DFT results

Crystal  Space group  Method  Result
Sr$_2$Ni$_4$InSn$_3$  #115  DFT (r2SCAN)  minimum nickel–tin bond distance d$_{min}$ 2.56 angstrom; minimum nickel–indium bond distance d$_{min}$ 2.62 angstrom; minimum strontium–nickel bond distance d$_{min}$ 3.34 angstrom
Co2NiGa3  P4/mmm  DFT (r2SCAN)  minimum cobalt–gallium bond distance d$_{min}$ 2.47 angstrom; minimum nickel–gallium bond distance d$_{min}$ 2.49 angstrom